Calculated properties

polar orthorhombic O2Zr, ε_biax = +1% in the (010) plane
functional: HSE06+BSE
RI at 589 nm (incl. excitons): 2.343
observed: unstrained O2Zr (phase not stated): refractive index = 2.1 (at 633 nm)

Cl4InNaRb2 (P2/m)
functional: HSE06+BSE
RI at 589 nm (incl. excitons): 2.029

BaLa2O4 (Cmcm)
functional: G0W0+BSE
RI at 589 nm (incl. excitons): 2.110

CdKLiS2 (I-4m2)
functional: HSE06+BSE
RI at 589 nm (incl. excitons): 2.414